Calculated properties

Q: What does GGA-PBEsol give for TiAl3-type Pt3V?
A: The conventional cell volume (Z = 2) is 115.5 Å³.

Q: What does PET-MAD-S 1.6 (machine-learned potential) give for HgAt in Fm-3m?
A: The conventional cell volume (8 atoms) is 288.0 Å³ and the volume per atom is 36.00 Å³.

Task: estimate the r2SCAN meta-GGA result for Pd9Rh3Ta4 in P-6m2.
Answer: conventional cell volume (16 atoms) 240.8 Å³

Q: What does DFT-LDA give for AlZn2Ba2 in Immm?
A: The conventional cell volume (10 atoms) is 271.6 Å³ and the volume per atom is 27.16 Å³.

Q: What does HSE06 hybrid DFT give for Ba5In4Te4S7 in Imm2?
A: The conventional cell volume is 1290 Å³, the number of atoms in the cell is 40 and the volume per atom is 32.25 Å³.

Q: What does r2SCAN meta-GGA give for HfAlLaCaO6 in P2_1?
A: The conventional cell volume (Z = 2) is 238.2 Å³.

Q: What does GGA-PBEsol give for Zn4SeTe3 in P-4m2?
A: The conventional cell volume is 212.0 Å³, the number of formula units Z is 1 and the volume per atom is 26.50 Å³.

Q: What does r2SCAN+U give for VSn3Sr4O12 in Fmmm?
A: The conventional cell volume is 1034 Å³ and the number of formula units Z is 4.